{"formula": "rhombohedral antimony(III) selenide", "sg": "R-3m", "case": "mobile electrons", "xc": "HSE06 + SOC", "thermopower at 900 K for a doping level of 1e+19 cm⁻³ [μV/K]": -181, "thermopower at 900 K for a doping level of 1e+20 cm⁻³ [μV/K]": -134}